DFT results

DFT-r2SCAN predicts that SrGa2GeN4 (space group Pca21) has a calculated density of 5.62 g/cm^3, a formation energy ΔEcp relative to the most competing phases of 36 meV atom⁻¹ and a cohesive energy per atom of 4.47 eV/atom.
DFT-r2SCAN gives Zr3Pd2Zn9 (space group Immm) a reflectivity at 450 nm of 46 %, a reflectivity at 550 nm of 54 %, a reflectivity at 633 nm of 58 % and a reflectivity at 650 nm of 59 %.
DFT-r2SCAN predicts that Hf2Cr3Co (space group C2/m) has a partial DOS of Hf 5d states at EF per eV and Hf atom of 0.52, a partial DOS of Cr 3d states at EF per eV and Cr atom of 0.68 and a partial DOS of Co 3d states at EF per eV and Co atom of 0.60.
DFT-HSE06 gives the V_{O} defect in amorphous Hf2Si2N2O5 (remark: this method missed its lab check in oxides; a learned potential made the glass) a trap level σ over sites (vertical transition +1 → +2, energies from Ev) of 0.76 eV, a trap level σ over sites (vertical transition +1 → 0, energies from Ev) of 0.55 eV, a trap level σ over sites (vertical transition 0 → +1, energies from Ev) of 1.01 eV, a trap level σ over sites (vertical transition -1 → 0, energies from Ev) of 0.32 eV and a trap level σ over sites (vertical transition -2 → -1, energies from Ev) of 0.79 eV.
DFT-r2SCAN gives Sc2RuPtGa4 (space group Amm2) a Vzz at the Ru nucleus of 1.61 ×10²¹ V/m², an absolute value of eQV_zz/h at the ruthenium nucleus of 18.0 MHz and a highest NQR transition frequency for Ru of 5.07 MHz.
DFT-r2SCAN gives BaNi6Ga4 (space group P-6m2) an electronic density of states at the Fermi level N(EF) of 0.56 per eV per atom.
r2SCAN, against HSE06's band edges gives the Pd_{Ag} defect in Ag2HgGeSeS3 (space group Cm) an EC − ED of 0.45 eV, a deepest defect transition level, from the nearer of the VBM and CBM of 0.45 eV, an acceptor charge transition level referenced to the VBM of 1.00 eV, a classical carrier capture barrier ΔEb of 0.11 eV and a peak position of the acceptor luminescence band of 0.33 eV.
DFT-r2SCAN gives Sr2Mg6Ge3 (space group P-62m) an interband ε2 at 0.5 eV of 36, an interband ε2 at 0.75 eV of 17, an interband ε2 at 1 eV of 7.6, an interband ε2 at 1.25 eV of 13, an interband ε2 at 1.5 eV of 23 and an interband ε2 at 2 eV of 17.